DFT results

InGaZnO₄ (P2/m), complex of substitutional Li on the Zn site and an In-site vacancy, compositionally ordered alloy by HSE06 (remark: Li_Zn–v_In(-4) may not be converged; Li_Zn–v_In can rearrange into a lower defect) -> association energy for Li_Zn[-] + V_In[3-] → (Li_Zn–V_In)[4-] (positive means attraction) -1.05 eV
HfZrO₄ (Pc), complex of substitutional Al on the Zr site and substitutional Al on the Zr site, compositionally ordered alloy by HSE06 (remark: the host may rearrange around Al_Zr–Al_Zr(0)) -> association energy for Al_Zr[0] + Al_Zr[0] → (Al_Zr–Al_Zr)[0] (positive means attraction) 1.40 eV
alpha-quartz SiO₂ (P3₂21), complex of a Si-site vacancy and Li at an interstitial site by PBE0 (remark: v_Si(-3) may not be converged) -> association energy for V_Si[3-] + Liᵢ[+] → (V_Si–Liᵢ)[2-] (positive means attraction) 5.17 eV
monoclinic HfO2 (P21/c), Ba on Hf's site next to Ta on Hf's site by PBE0 -> association energy for Ba_Hf[2-] + Ta_Hf[+] → (Ba_Hf–Ta_Hf)[-] (positive means attraction) 0.66 eV, association energy for Ba_Hf[2-] + Ta_Hf[0] → (Ba_Hf–Ta_Hf)[2-] (positive means attraction) 0.24 eV, association energy for Ba_Hf[2-] + Ta_Hf[-] → (Ba_Hf–Ta_Hf)[3-] (positive means attraction) -0.21 eV
ZnO, complex of an O-site vacancy and a Zn-site vacancy by HSE06 -> association energy for V_O[2+] + V_Zn[0] → (V_O–V_Zn)[2+] (positive means attraction) 1.35 eV, association energy for V_O[2+] + V_Zn[-] → (V_O–V_Zn)[+] (positive means attraction) 2.06 eV, association energy for V_O[2+] + V_Zn[2-] → (V_O–V_Zn)[0] (positive means attraction) 2.71 eV
beta-Ga2O3 (C2/m), Be on Ga's site next to N on O's site by r2SCAN (remark: Be_Ga–N_O(+4) has rearranged away from the named sites; Be_Ga–N_O(+4) may not be converged; the host may rearrange around Be_Ga–N_O(+4)) -> association energy for Be_Ga[0] + N_O[4+] → (Be_Ga–N_O)[4+] (positive means attraction) 2.20 eV
Si, complex of a P substitutional and a native Si interstitial by r2SCAN (remark: P_Si–Si_i(+1) has rearranged away from the named sites) -> association energy for P_Si[+] + Siᵢ[0] → (P_Si–Siᵢ)[+] (positive means attraction) 0.71 eV
4H-SiC, complex of substitutional F on the C site and a Si-on-C antisite defect by HSE06 -> association energy for F_C[3+] + Si_C[0] → (F_C–Si_C)[3+] (positive means attraction) 0.24 eV, association energy for F_C[+] + Si_C[0] → (F_C–Si_C)[+] (positive means attraction) 1.42 eV, association energy for F_C[0] + Si_C[0] → (F_C–Si_C)[0] (positive means attraction) 1.51 eV, association energy for F_C[-] + Si_C[0] → (F_C–Si_C)[-] (positive means attraction) 1.51 eV
alpha-Al₂O₃ (R3̄c), complex of substitutional Cl on the O site and substitutional Zr on the Al site by PBE0 (remark: Cl_O–Zr_Al(-2) has rearranged away from the named sites; the host may rearrange around Cl_O–Zr_Al(-2); the host may rearrange around Cl_O(-1)) -> association energy for Cl_O[-] + Zr_Al[-] → (Cl_O–Zr_Al)[2-] (positive means attraction) 1.29 eV
GaN, complex of substitutional S on the N site and a N-site vacancy by r2SCAN -> association energy for S_N[+] + V_N[+] → (S_N–V_N)[2+] (positive means attraction) -0.17 eV, association energy for S_N[+] + V_N[0] → (S_N–V_N)[+] (positive means attraction) 0.52 eV, association energy for S_N[+] + V_N[-] → (S_N–V_N)[0] (positive means attraction) 1.18 eV
A-La₂O₃, complex of substitutional Sr on the La site and substitutional Sr on the La site by PBE0 (remark: the host may rearrange around Sr_La–Sr_La(0)) -> association energy for Sr_La[0] + Sr_La[0] → (Sr_La–Sr_La)[0] (positive means attraction) 1.37 eV
rutile SnO₂, complex of a Sn-site vacancy and H at an interstitial site by PBE0 (remark: v_Sn–H_i can rearrange into a lower defect; v_Sn(-4) may not be converged; v_Sn can rearrange into a lower defect) -> association energy for V_Sn[4-] + Hᵢ[+] → (V_Sn–Hᵢ)[3-] (positive means attraction) 3.37 eV
zinc-blende CdTe (F-43m), Ga on Cd's site next to P on Te's site by HSE06 (remark: the host may rearrange around P_Te(+1)) -> association energy for EF at the VBM (positive means attraction) 0.35 eV
HfSiO₄ (I4₁/amd), complex of a Si-on-Hf antisite defect and a Si-on-Hf antisite defect by r2SCAN (remark: some electrons of Si_Hf–Si_Hf(-4) may be the host's own; Si_Hf–Si_Hf(-4) may not be converged) -> association energy for Si_Hf[2-] + Si_Hf[2-] → (Si_Hf–Si_Hf)[4-] (positive means attraction) 0.78 eV